Simulation summary

Formula	Space group	System	Functional	Result
alpha-gallium sesquioxide	-	temperature: 300, bands: hse06, carriers: electrons, doping: 19	AMSET (r2SCAN's bands fitted to HSE06's, with spin-orbit coupling)	Seebeck coefficient with 10¹⁹ electrons per cm³ at 300 K by AMSET -109 μV/K; peak power factor with electrons at 300 K by AMSET 4.2 μW/(cm K²); peak power factor with electrons at 300 K by AMSET along the best axis 4.2 μW/(cm K²); ratio of the best axis's peak power factor with electrons at 300 K by AMSET to the worst axis's at that doping 1.0; peak figure of merit with electrons at 300 K for an assumed lattice 0.12
CuMnIrO6	P-1	-	r2SCAN+U	energy above hull 65 meV/atom; density 7.21 g/cm³; formation energy with spin-orbit coupling -1.097 eV/atom